DFT results

| crystal | space group | functional | remark | result |
|---|---|---|---|---|
| HfBaN2 | P4/nmm, No. 129 | r²SCAN | - | volume of the conventional unit cell 143.4 Å³; number of atoms in the cell 8; volume per atom 17.92 Å³ |
| Al4TiY | F-43m, No. 216 | r²SCAN+D3(BJ) | - | volume of the conventional unit cell 425.9 Å³; number of formula units Z 4 |
| Nb3ZrHfN5 | Imm2, No. 44 | PET-OMat-S (machine-learned potential) | - | volume of the conventional unit cell (Z = 2) 227.9 Å³; volume per atom 11.39 Å³ |
| MnTiLaB2 | F222, No. 22 | MACE-MPA-0 (machine-learned potential) | - | volume of the conventional unit cell (Z = 4) 294.5 Å³; volume per atom 14.72 Å³ |
| ordered MoS1.25Te0.25Se0.5 | Pm, No. 6 | GFN1-xTB (tight binding) | doubtful: it relaxed to a cell whose proportions differ from the given one's by over 8% | volume of the conventional unit cell 223.9 Å³; number of atoms in the cell 12; volume per atom 18.66 Å³ |
| VNaCsO3 | Cmcm, No. 63 | PBE+U | - | volume of the conventional unit cell (Z = 4) 393.6 Å³; volume per atom 16.40 Å³ |
| W2NbTa | F-43m, No. 216 | r²SCAN | - | volume of the conventional unit cell 268.7 Å³; number of formula units Z 4 |
| HfGe2MoTe3O2F16 | C2, No. 5 | r²SCAN+rVV10 | - | volume of the conventional unit cell (Z = 4) 1534 Å³ |
| WTi | Cmmm, No. 65 | r²SCAN | - | volume of the conventional unit cell (Z = 2) 63.99 Å³; volume per atom 16.00 Å³ |
| CdBa2S3 | Pnma, No. 62 | r²SCANh | - | volume of the conventional unit cell 679.9 Å³; number of formula units Z 4 |
| WTaS4 | Cm, No. 8 | PBE+D3(BJ) | - | volume of the conventional unit cell 214.8 Å³; number of formula units Z 2 |
| WNb2B6 | R-3m, No. 166 | PET-MAD-S 1.6 (machine-learned potential) | - | volume of the conventional unit cell (hexagonal axes) 245.1 Å³; number of formula units Z 3; volume per atom 9.079 Å³ |
| akimotoite (MgSiO3) | R-3, No. 148 | GGA-PBE | - | volume of the conventional unit cell (hexagonal axes, 30 atoms) 271.4 Å³ |
| TaNbBi2 | C2 | GGA-PBE | - | volume of the conventional unit cell 558.3 Å³; number of formula units Z 6 |
| Au5Ta3 | P4/mmm, No. 123 | GGA-PBEsol | - | volume of the conventional unit cell 136.9 Å³; number of formula units Z 1 |
| Al2ZnW | I-4m2, No. 119 | r²SCAN | - | volume of the conventional unit cell (8 atoms) 115.9 Å³ |
| BaHfBi2 | R-3m | PET-OMat-S (machine-learned potential) | - | volume of the conventional unit cell (hexagonal axes, 12 atoms) 415.2 Å³ |
| AuYSrSe3 | Cmcm, No. 63 | PET-OMAD-S (machine-learned potential) | - | volume of the conventional unit cell 586.3 Å³; number of atoms in the cell 24 |
| ZrS | P4/nmm, No. 129 | optB88-vdW | - | volume of the conventional unit cell (Z = 2) 72.18 Å³ |
| AlAgSeS | Cc, No. 9 | r²SCAN | - | volume of the conventional unit cell 365.4 Å³; number of formula units Z 4 |
| GaSc3Si | Pm-3m, No. 221 | PET-OMAD-S (machine-learned potential) | - | volume of the conventional unit cell 118.5 Å³; number of formula units Z 1 |
| AgBaO2Br | Fmmm, No. 69 | r²SCAN+rVV10 | - | volume of the conventional unit cell 827.2 Å³; number of atoms in the cell 40 |
| LiZn3 | Pm-3m | r²SCAN | - | volume of the conventional unit cell 56.00 Å³; number of formula units Z 1 |
| CsCl-type HfCo | - | PET-OMat-S (machine-learned potential) | - | volume of the conventional unit cell 31.49 Å³; number of formula units Z 1 |
| Ag2Ca2STeF2 | P4mm, No. 99 | r²SCAN+rVV10 | - | volume of the conventional unit cell 149.3 Å³; number of formula units Z 1 |
| HCrO2 | Pnma, No. 62 | SevenNet-0 (machine-learned potential) | - | volume of the conventional unit cell 137.4 Å³; number of formula units Z 4 |
| TiSnSi2O8 | I-4m2, No. 119 | rigid-ion Morse (force field) | - | volume of the conventional unit cell 251.0 Å³; number of formula units Z 2 |
| Al2Ga2P3As | Amm2, No. 38 | SevenNet-l3i5+D3(BJ) (machine-learned potential) | - | volume of the conventional unit cell 331.9 Å³; number of formula units Z 2; volume per atom 20.75 Å³ |
| Sn2CdMgBa4 | R-3m, No. 166 | GGA-PBE | - | volume of the conventional unit cell (hexagonal axes) 926.7 Å³; number of formula units Z 3; volume per atom 38.61 Å³ |
| Gd4LiO2N3 | C2/m, No. 12 | r²SCAN | - | volume of the conventional unit cell (20 atoms) 295.2 Å³ |
| In4Pd3Au | P3m1, No. 156 | GGA-PBEsol | - | volume of the conventional unit cell (Z = 1) 150.9 Å³; volume per atom 18.87 Å³ |
| ordered Ga0.75Al0.25P0.25Sb0.75 | P3m1, No. 156 | SevenNet-l3i5 (machine-learned potential) | - | volume of the conventional unit cell 218.7 Å³; number of atoms in the cell 8 |